ordered Sn0.25Si0.75 (P3m1), uniaxial [0001] strain of -3%, laterally clamped | GFN1-xTB (tight binding) | strain energy 10.86 meV atom⁻¹ | σ (uniaxial, tension positive) -4.932 GPa
LuNbSe4 (C2/c), +1% (001) biaxial strain | PET-OMat-S (machine-learned potential) | strain energy 0.982 meV atom⁻¹ | half-trace of the in-plane stress tensor (compression negative) 0.631 GPa